Simulation summary

K<sub>2</sub>Zn<sub>4</sub>Mn<sub>2</sub>Si<sub>4</sub>O<sub>15</sub> in Imm2 was studied in r2SCAN+U, where its Zn quadrupolar coupling constant C<sub>Q</sub> (absolute value) equals 12.2 MHz, its frequency of the uppermost Zn NQR line equals 3.55 MHz, its electric field gradient V<sub>zz</sub> at Mn equals 1.92 ×10²¹ V/m², its η<sub>Q</sub>(Mn) equals 0.54, its Mn quadrupolar coupling constant C<sub>Q</sub> (absolute value) equals 15.3 MHz and its frequency of the uppermost Mn NQR line equals 4.36 MHz.
NbNi in R-3m was studied in DFT-r2SCAN (remark: the magnetic order is undecided), where its largest atomic magnetic moment equals 0.56 Bohr magnetons, its saturation magnetization equals 0.11 T, its magnitude of the spin polarisation P at the Fermi energy equals 5 % and its magnetic energy difference ΔE = E<sub>other</sub> − E<sub>FM</sub> (lowest-energy other order) equals 0.0 meV per magnetic atom.
RbBeMnS<sub>3</sub> in Cmcm was studied in DFT-r2SCAN, where its magnetic moment per atom equals 0.00 Bohr magnetons per atom.
TlCu(SO<sub>4</sub>)(OH) in P2<sub>1</sub>/m was studied in r2SCAN+U+rVV10, where its elastic shear modulus equals 15 GPa and its Young modulus equals 40 GPa.
Ba<sub>2</sub>PdGa<sub>3</sub>Al<sub>4</sub> in P-4m2 was studied in DFT-r2SCAN, where its product of resistivity and electron mean free path along the least favourable axis equals 34.3 ×10⁻¹⁶ Ω m².
Within r2SCAN+rVV10, CsNaHfS<sub>3</sub> in Cmcm is found to have an electron effective mass along c of 0.30 m₀, an electron effective mass along the a axis of 0.64 m₀ and an electron mass parallel to the b-axis of 16 m₀.
BaZnPF in P4/nmm was studied in r2SCAN + SOC, where its valence-band spin splitting equals 0.00 meV, its valence-band spin-splitting constant equals 0.00 eV Å, its spin splitting of the conduction band equals 0.00 meV and its coefficient α of the linear-in-k spin splitting in the conduction band equals 0.00 eV Å.
Within DFT-r2SCAN, GdPd5 in Cmmm is found to have an average vacancy-set energy of 1.33 eV.
Sr<sub>3</sub>Pd<sub>2</sub>Ag<sub>2</sub>Ge<sub>4</sub> in Immm was studied in DFT-r2SCAN, where its intensity reflection coefficient at 450 nm equals 43 %, its intensity reflection coefficient at 550 nm equals 49 %, its intensity reflection coefficient at 633 nm equals 45 % and its intensity reflection coefficient at 650 nm equals 46 %.
Hf<sub>3</sub>Zr<sub>3</sub>PtSb<sub>2</sub> in P-62m (+2% biaxial strain in the (0001) plane, other dimensions held) was studied in PET-OMat-S (machine-learned potential), where its ΔE vs. the undeformed cell equals 13.67 meV/atom and its mean in-plane stress σ<sub>∥</sub> (positive = tensile) equals 4.800 GPa.
Cs2Li3Br5 in C2/m was studied in DFT-r2SCAN, where its computed largest E<sub>g</sub> near the Fermi energy equals 5.129 eV and its computed energy gap between occupied and unoccupied states equals 5.129 eV.
Rb<sub>2</sub>ZrCl<sub>2</sub>Br<sub>4</sub> in C2/m (-1% uniaxial strain along [010]) was studied in DFT-HSE06, where its computed band gap E<sub>g</sub> equals 4.02 eV.
Within r2SCAN+rVV10, the (100) surface of Ba3Pd2Sb4 in C2/m (ending in Ba over Sb and, on the other side, ending in Sb over Pd) is found to have a mean specific surface energy of 0.90 J/m2 and a mean tensile surface stress τ (in-plane average) of 0.5 N/m.
Within r2SCAN+rVV10, Ba<sub>2</sub>SrS<sub>3</sub> in P-3m1 is found to have an elastic tensor component C<sub>11</sub> of 84.0 GPa, an elastic tensor component C<sub>12</sub> of 26.3 GPa, an elastic tensor component C<sub>13</sub> of 35.1 GPa, an elastic tensor component C<sub>33</sub> of 78.2 GPa, an elastic tensor component C<sub>44</sub> of 38.4 GPa and an elastic tensor component C<sub>14</sub> of 12.2 GPa.
Within DFT-r2SCAN, KOsTeO<sub>6</sub> in P312 is found to have a spacing between the uppermost valence band and the next one of like spin of 0.11 eV.
Interstitial H in amorphous Si3N4 was studied in DFT-HSE06 (remark: this method missed its lab check in oxides; a learned potential made the glass; only 2 of 12 sites gave a value), where its standard deviation over sites of the vertical charge transition level above the VBM, charge 0 to +1 equals 0.09 eV.